Computed values

A neutral vacancy on the titanium sublattice (V_Ti) (next to 2 C and 4 N) in tetragonal HfTi3C2N2 (space group P4/mmm) (relative to the pure elements, supercell of 32 atoms) was studied in DFT-PBEsol, where its defect formation energy equals 5.35 eV.

orthorhombic RbLaSiS4 (space group Pnma) was studied in G₀W₀@r2SCAN (with r2SCAN's spin-orbit coupling added), where its calculated least direct gap by G0W0 with spin-orbit coupling equals 4.55 eV and its calculated excess of the least direct gap over the band gap by G0W0 with spin-orbit coupling equals 0.03 eV.

Within DFT-HSE06, cubic Pb7MgTi8O24 (space group Pm-3m) is found to have a net moment of 0.00 μB per atom.

A fluorine-for-oxygen substitution (F_O) in orthorhombic SrAgAsO4 (space group Cmcm) (Wyckoff site 8f, x = 0, y = 0.25, z = 0.56, chemical potentials fixed by the decomposition phases) was studied in r2SCAN with HSE06 band edges, where its formation energy with Fermi level in mid gap equals 1.79 eV.

Within DFT (LDA), monoclinic NbPt3 (space group P21/m) (external pressure of 5 GPa) is found to have a density of states within about 0.4 eV of the Fermi level of 0.523 states/eV per atom.

KNO3 phase IV was studied in DFT-r2SCAN, where its gap slope with pressure equals -16.9 meV/GPa, its calculated gap slope with log volume equals 0.37 eV, its calculated least direct gap slope with log volume equals 0.36 eV and its hydrostatic bulk modulus equals 22.1 GPa.

amorphous In38Sn36Zn26 oxide was studied in r2SCAN+rVV10 (remark: a learned potential made the glass), where its density equals 6.51 g/cm³.

monoclinic MgZn7O8 (space group Cm) was studied in DFT-r2SCAN, where its Frohlich mass (hole) equals 1.7 m_e and its Frohlich mass (electron) equals 0.23 m_e.

monoclinic AgGaTeSe (space group Cc) was studied in DFT-r2SCAN, where its bulk modulus equals 51 GPa.

Within DFT-r2SCAN, monoclinic BaPdSb2 (space group P21/m) is found to have a lattice constant a of 4.947 Å, a lattice constant b of 4.940 Å and a lattice constant c of 9.644 Å.

KGaPbS4 (space group I-4) was studied in SCAN, where its hole mass (harmonic mean over directions) equals 1.362 m_e.

Within DFT-r2SCAN, orthorhombic Pb3IrO7 (space group Cmcm) is found to have a calculated least direct gap of 0.16 eV.

Within r2SCAN + SOC, n-type conduction in matlockite-type PbIF is found to have a highest power factor over relaxation time (with a coefficient of at least 100 microvolt per K, 300 K) of 2.9 ×10¹⁰ W/(m K² s) and a highest power factor over relaxation time (with a coefficient of at least 100 microvolt per K, 600 K) of 8.5 ×10¹⁰ W/(m K² s).

Within DFT-r2SCAN, orthorhombic Sr2PtZn3 (space group Fmmm) is found to have a reflectance (450 nm) of 50 %, a reflectance (550 nm) of 62 %, a reflectance (633 nm) of 60 % and a reflectance (650 nm) of 61 %.

Within DFT-r2SCAN, orthorhombic Sc6Ni2Cu (space group Immm) is found to have a width of hyperbolic range of 0.00 eV and a mean interband ε2 from 800 to 2500 nm of 41.

The O 1s core level of orthorhombic Ca4Ti3O10 (space group Pbca) (reference: IrO2, in space group 136) was studied in DFT-r2SCAN, where its binding energy from the valence band top equals 527.46 eV, its binding energy shift equals -2.54 eV, its initial state part of the shift equals -3.80 eV and its screening part of the shift equals 1.26 eV.

Within DFT-r2SCAN, monoclinic Ba2Mg(OH)6 (space group P21/c) is found to have a field gradient Vzz (Ba) of -5.98 ×10²¹ V/m², a field gradient's asymmetry (Ba) of 0.49, a quadrupole coupling size (Ba) of 34.1 MHz, a highest NQR line (Ba) of 17.7 MHz, a field gradient Vzz (Mg) of -0.97 ×10²¹ V/m² and a field gradient's asymmetry (Mg) of 0.62.

Within HSE06 + SOC, holes in SrZnCl4 (space group I41/a) is found to have a highest power factor over relaxation time (300 K) of 12 ×10¹⁰ W/(m K² s), a highest power factor over relaxation time (600 K) of 19 ×10¹⁰ W/(m K² s) and a highest power factor over relaxation time (900 K) of 20 ×10¹⁰ W/(m K² s).

Within DFT-r2SCAN, tetragonal CaHfTaIr2 (space group I-4m2) is found to have a shear modulus of 47.5 GPa, a Young's modulus of 129 GPa, a Poisson ratio of 0.36, a density of 12.3 g/cm³, a hydrostatic bulk modulus of 149 GPa and a universal anisotropy index of 0.32.

Within MS-PBEl, monoclinic Mo2AsS2 (space group P21/m) (remark: doubtful: it includes the strain energy of another functional's geometry) is found to have an energy of formation of -0.52 eV per atom.

Within DFT-HSE06, monoclinic C12H8N2O4Pd (space group P21/c) is found to have a calculated least direct gap of 3.53 eV and a calculated band gap with spin-orbit coupling of 3.50 eV.

Within r2SCAN+U, orthorhombic KCr(PO4)F (space group Pna21) is found to have an other spins edge below the valence band top of 0.93 eV and an other spins edge above the conduction band bottom of 1.05 eV.

Within DFT-r2SCAN, orthorhombic FeCuZn (space group Pbcm) is found to have a plasma frequency of 4.66 eV, a rms Fermi velocity of 4.91 ×10⁵ m/s, a resistivity times mean free path of 12.1 ×10⁻¹⁶ Ω m², a lowest plasma frequency of 2.30 eV, a highest plasma frequency of 5.89 eV and a resistivity times mean free path along best axis of 7.72 ×10⁻¹⁶ Ω m².

tetragonal PdPtCu (space group I4mm) was studied in DFT-r2SCAN (remark: metallic, and in good metals electrons carry most of the heat), where its bulk over shear modulus equals 3.45, its longitudinal sound speed equals 4.42 km/s, its transverse sound speed equals 2.02 km/s, its mean sound speed equals 2.28 km/s, its Debye temperature equals 282 K and its minimum lattice thermal conductivity equals 0.81 W/(m K).

Within DFT-r2SCAN, orthorhombic Ba2InSn3 (space group Fmmm) is found to have a states at the Fermi level per eV per atom of its element (Ba 5d) of 0.58, a states at the Fermi level per eV per atom of its element (In 5s) of 0.14, a states at the Fermi level per eV per atom of its element (In 5p) of 0.44, a states at the Fermi level per eV per atom of its element (Sn 5s) of 0.13 and a states at the Fermi level per eV per atom of its element (Sn 5p) of 0.41.

Within r2SCAN+U, SrMn2V2O8 (space group I41cd) is found to have a mean Bader charge (Sr) of 1.70 e, a mean Bader charge (Mn) of 1.61 e, a mean Bader charge (V) of 2.26 e and a mean Bader charge (O) of -1.18 e.

CaCr(PO4)2 (space group C2/m) was studied in DFT-r2SCAN, where its volume equals 11.7 Å³ per atom.

Within DFT-r2SCAN, rhombohedral Sr4IrS6 (space group R-3c) is found to have a density of 4.630 g/cm³, a mean distance to the nearest neighbour of 2.638 Å, a lattice constant a of 11.39 Å, a lattice constant c of 14.09 Å and a mean distance from Sr to its 6 nearest neighbours of 3.031 Å.

rhombohedral Cs2Re2S5 (space group R-3c) was studied in r2SCAN + SOC, where its r2SCAN gap with the coupling equals 1.08 eV.

trigonal Y3Pd2Zn (space group P-3m1) was studied in DFT-r2SCAN, where its interband ε2 (3 eV) equals 5.7 and its interband ε2 (5 eV) equals 9.3.

Within r2SCAN+rVV10, melt-quenched amorphous Al–La–Si–Zr–O (11.9 at.% Al, 11.5 at.% La, 9.3 at.% Si, 4.5 at.% Zr and 62.8 at.% O) (remark: a learned potential made the glass) is found to have a mean Born charge (Al) of 2.79 e, a mean Born charge (La) of 4.02 e, a mean Born charge (O) of -2.08 e, a mean Born charge (Si) of 3.25 e and a mean Born charge (Zr) of 4.56 e.

an orthorhombic NiGe(001)/tetragonal Zr3GeO8(001) junction was studied in r2SCAN+rVV10 (remark: this method failed a lab check: work of separation), where its work of separation equals 0.95 J/m².